CrTi2HfN4 [Cmmm], -0.5% uniaxial strain along [010] | PBEsol | longest Ti bond length in the first coordination shell 2.126 Å | mean ε_trans 0.085 %